DFT results

| Formula | Space group | Method | Volume of the unit cell (Z = 2) [Å³] | Volume per atom [Å³] |
|---|---|---|---|---|
| MnRe3Ga4Si4 | I4mm | DFT-PBEsol | 317.4 | 13.22 |